Simulation summary

Within DFT-PBEsol, Ga2AlAs3 [I-4m2] (pressure: 1 GPa) (remark: doubtful: two programs disagree under PBEsol) is found to have a c-axis lattice thermal conductivity at 300 K of 26.07 W m-1 K-1.